1. KSrCrCl6 (P-31c): r²SCAN+U+rVV10 field gradient Vzz (Cl) 11.5 ×10²¹ V/m², field gradient's asymmetry (Cl) 0.33, quadrupole coupling size (Cl) 22.7 MHz, highest NQR line (Cl) 11.6 MHz
2. Al12Si (Im-3): r2SCAN meta-GGA field gradient Vzz (Al) 0.30 ×10²¹ V/m², field gradient's asymmetry (Al) 0.68, quadrupole coupling size (Al) 1.08 MHz, highest NQR line (Al) 0.302 MHz, field gradient Vzz (Si) 0.00 ×10²¹ V/m²
3. Ca2CuAu7 (P-4m2): r2SCAN meta-GGA field gradient Vzz (Ca) 2.66 ×10²¹ V/m², field gradient's asymmetry (Ca) 0.04, quadrupole coupling size (Ca) 2.62 MHz, highest NQR line (Ca) 0.562 MHz, field gradient Vzz (Cu) 2.38 ×10²¹ V/m², field gradient's asymmetry (Cu) 0.00
4. O7PVZn2 (Cm): r2SCAN meta-GGA field gradient Vzz (Zn) 4.99 ×10²¹ V/m², field gradient's asymmetry (Zn) 0.93, quadrupole coupling size (Zn) 14.7 MHz, highest NQR line (Zn) 3.94 MHz, field gradient Vzz (V) 8.34 ×10²¹ V/m², field gradient's asymmetry (V) 0.41
5. BaMg6Cd2 (P4/mmm): r2SCAN meta-GGA field gradient Vzz (Ba) 3.55 ×10²¹ V/m², field gradient's asymmetry (Ba) 0.00, quadrupole coupling size (Ba) 20.2 MHz, highest NQR line (Ba) 10.1 MHz, field gradient Vzz (Cd) -2.18 ×10²¹ V/m², field gradient's asymmetry (Cd) 0.00
6. CCrFeGa (P-3m1): r2SCAN meta-GGA field gradient Vzz (Ga) -11.9 ×10²¹ V/m², field gradient's asymmetry (Ga) 0.00, quadrupole coupling size (Ga) 49.1 MHz, highest NQR line (Ga) 24.5 MHz
7. Cu2GeSiTe4 (Fmm2): r²SCAN+rVV10 field gradient Vzz (Cu) -1.76 ×10²¹ V/m², field gradient's asymmetry (Cu) 1, quadrupole coupling size (Cu) 9.34 MHz, highest NQR line (Cu) 5.39 MHz, field gradient Vzz (Ge) 1.53 ×10²¹ V/m², field gradient's asymmetry (Ge) 0.46
8. Pd2Si3Y2 (Cmcm): r2SCAN meta-GGA field gradient Vzz (Pd) -3.90 ×10²¹ V/m², field gradient's asymmetry (Pd) 0.10, quadrupole coupling size (Pd) 62.2 MHz, highest NQR line (Pd) 18.6 MHz
9. Ag2O4Pt (C2/m): r2SCAN meta-GGA field gradient Vzz (Ag) -8.87 ×10²¹ V/m², field gradient's asymmetry (Ag) 0.17
10. B2Fe5GaTa2 (P4/mbm): r2SCAN meta-GGA field gradient Vzz (Ta) 15.3 ×10²¹ V/m², field gradient's asymmetry (Ta) 0.08, quadrupole coupling size (Ta) 1172 MHz, highest NQR line (Ta) 251 MHz, field gradient Vzz (Ga) 1.66 ×10²¹ V/m², field gradient's asymmetry (Ga) 0.49
11. Br5Cs2OPa (I4mm): r²SCAN+rVV10 field gradient Vzz (Cs) 1.96 ×10²¹ V/m², field gradient's asymmetry (Cs) 0.07, quadrupole coupling size (Cs) 0.163 MHz, highest NQR line (Cs) 0.035 MHz, field gradient Vzz (Pa) 6.24 ×10²¹ V/m², field gradient's asymmetry (Pa) 0.00
12. AlFO3Te (P2_1/c): r2SCAN meta-GGA field gradient Vzz (Al) -1.01 ×10²¹ V/m², field gradient's asymmetry (Al) 0.38, quadrupole coupling size (Al) 3.58 MHz, highest NQR line (Al) 1.04 MHz, field gradient Vzz (Te) -47.4 ×10²¹ V/m², field gradient's asymmetry (Te) 0.33
13. C2Mo3 (R-3c): r2SCAN meta-GGA field gradient Vzz (Mo) 6.52 ×10²¹ V/m², field gradient's asymmetry (Mo) 0.64, quadrupole coupling size (Mo) 3.47 MHz, highest NQR line (Mo) 0.973 MHz, field gradient Vzz (C) 0.25 ×10²¹ V/m², field gradient's asymmetry (C) 0.00
14. AlMg2Rh2 (P4/mbm): r2SCAN meta-GGA field gradient Vzz (Al) 5.64 ×10²¹ V/m², field gradient's asymmetry (Al) 0.00, quadrupole coupling size (Al) 20.0 MHz, highest NQR line (Al) 6.00 MHz
15. GaRu2Sc2 (Immm): r2SCAN meta-GGA field gradient Vzz (Sc) -3.59 ×10²¹ V/m², field gradient's asymmetry (Sc) 0.18, quadrupole coupling size (Sc) 19.1 MHz, highest NQR line (Sc) 4.07 MHz, field gradient Vzz (Ru) -9.12 ×10²¹ V/m², field gradient's asymmetry (Ru) 0.31
16. As2CaCoRu (I-4m2): r2SCAN meta-GGA field gradient Vzz (Ca) -1.09 ×10²¹ V/m², field gradient's asymmetry (Ca) 0.00, quadrupole coupling size (Ca) 1.08 MHz, highest NQR line (Ca) 0.231 MHz, field gradient Vzz (Co) -1.09 ×10²¹ V/m², field gradient's asymmetry (Co) 0.00
17. La2NiIr4Ga3 (P-4m2): r2SCAN meta-GGA field gradient Vzz (La) -1.53 ×10²¹ V/m², field gradient's asymmetry (La) 0.70, quadrupole coupling size (La) 7.60 MHz, highest NQR line (La) 1.55 MHz, field gradient Vzz (Ni) 4.08 ×10²¹ V/m², field gradient's asymmetry (Ni) 0.00
18. B4Fe4RhY2 (Fmmm): r2SCAN meta-GGA field gradient Vzz (Y) -7.98 ×10²¹ V/m², field gradient's asymmetry (Y) 0.78, field gradient Vzz (Rh) 9.12 ×10²¹ V/m², field gradient's asymmetry (Rh) 0.02, field gradient Vzz (B) 0.87 ×10²¹ V/m², field gradient's asymmetry (B) 0.32
19. CuNiScSi2 (I-4m2): r2SCAN meta-GGA field gradient Vzz (Si) -0.58 ×10²¹ V/m², field gradient's asymmetry (Si) 0.27
20. Ca3NiGa3Ge2 (P-62m): r2SCAN meta-GGA field gradient Vzz (Ge) -17.4 ×10²¹ V/m², field gradient's asymmetry (Ge) 0.00, quadrupole coupling size (Ge) 82.4 MHz, highest NQR line (Ge) 13.7 MHz
21. Fe5Ge2 (C2/m): r2SCAN meta-GGA field gradient Vzz (Ge) -4.33 ×10²¹ V/m², field gradient's asymmetry (Ge) 0.01, quadrupole coupling size (Ge) 20.5 MHz, highest NQR line (Ge) 3.42 MHz
22. zirconium diphosphide (P4/nmm): r2SCAN meta-GGA field gradient Vzz (Zr) 2.02 ×10²¹ V/m², field gradient's asymmetry (Zr) 0.00, quadrupole coupling size (Zr) 8.59 MHz, highest NQR line (Zr) 2.58 MHz
23. high-temperature monoclinic bismuth(III) phosphate: r2SCAN meta-GGA field gradient Vzz (Bi) -25.3 ×10²¹ V/m², field gradient's asymmetry (Bi) 0.19, quadrupole coupling size (Bi) 258 MHz, highest NQR line (Bi) 42.9 MHz, field gradient Vzz (P) -1.56 ×10²¹ V/m², field gradient's asymmetry (P) 0.12
24. Br4KLiMn (P2_1/m): r²SCAN+U+rVV10 field gradient Vzz (K) -0.98 ×10²¹ V/m², field gradient's asymmetry (K) 0.19, quadrupole coupling size (K) 1.44 MHz, highest NQR line (K) 0.722 MHz, field gradient Vzz (Li) -0.056 ×10²¹ V/m², field gradient's asymmetry (Li) 0.26